lead(II,IV) oxide (Pbam) was studied in r2SCAN shifted to the HSE06 gap, where its refractive index at 589 nm for light polarized along a equals 2.47, its refractive index for 589 nm light polarised parallel to the b-axis equals 2.59 and its refractive index nc at 589 nm equals 2.57. Measurements on Pb3O4 (minium, P42/mbc) find a refractive index of 2.42 (at 589 nm, in the basal plane) and a refractive index of 2.41 (at 589 nm, along c).
The point defect Ti_Ge in GeO2 glass (averaged over sites, EF = E_VBM, μ_Ti from ω-Ti and μ_Ge from elemental Ge) was studied in r2SCAN (remark: the same calculation in HSE06 failed its lab check; a learned potential made the glass; only 3 of 6 sites gave a value), where its ΔEf (charge state -2) equals 3.75 eV.
Within r2SCAN, ruthenium disulphide (Pnnm) is found to have a phonon cutoff frequency of 471 cm⁻¹, a mean phonon frequency of 300 cm⁻¹, a θD (from mean phonon frequency) of 576 K, a largest phonon DOS gap of 0 cm⁻¹, a vibrational zero-point energy of 55.8 meV atom⁻¹ and a gravimetric heat capacity at constant volume (298 K) of 0.377 J/g·K.
ClF2Li3 (Immm) was studied in r2SCAN, where its chlorine electric field gradient (Vzz) equals -1.66 ×10²¹ V/m², its asymmetry parameter of the electric field gradient at Cl equals 0.60, its absolute value of the nuclear quadrupole coupling constant of chlorine equals 3.27 MHz, its Cl NQR frequency ν_NQR (highest line) equals 1.73 MHz, its fluorine electric field gradient (Vzz) equals 0.52 ×10²¹ V/m² and its asymmetry parameter of the electric field gradient at F equals 0.10.
Within r2SCAN + spin-orbit coupling, La2PdS3 (C2/c) is found to have a VB spin splitting of 0.00 meV, a k-linear spin-splitting coefficient of the valence band of 0.00 eV Å, a spin splitting of the conduction band of 0.00 meV and a spin-splitting parameter α of the conduction band of 0.00 eV Å.
The point defect Li_i in lithium hexafluoroantimonate(V) (R-3) was studied in r2SCAN with HSE06 band edges (remark: further charges may be stable), where its unpaired electron number in the q = +1 state equals 0.00 and its unpaired electron number in the q = 0 state equals 1.
gamma-magnesium silver antimonide was studied in r2SCAN+rVV10, where its real part of the relative permittivity at 633 nm equals 17 and its imaginary permittivity ε″ at 633 nm equals 11.
Within r2SCAN, Co3RuY2 (R-3m) is found to have a mean imaginary part of the interband dielectric function from 800 to 2500 nm of 41.